- IrYSi3 (I4mm): HSE06 with spin–orbit coupling number density of carriers of each sign without doping at 300 K 3.3e+21 cm⁻³, number density of carriers of each sign without doping at 600 K 3.3e+21 cm⁻³, number density of carriers of each sign without doping at 900 K 3.3e+21 cm⁻³
- CuBiP2Se6 (R-3): r2SCAN with spin–orbit coupling (remark: The undoped crystal's own electrons and holes change the coefficient by 10 μV/K or more up to 10¹⁸ per cm³ at 900 K, and the second set's often at heavier doping and lower temperature too. Those values hang on the gap, and on giving electrons and holes the same relaxation time. r2SCAN usually makes a gap too narrow) number density of carriers of each sign without doping at 900 K 1.5e+17 cm⁻³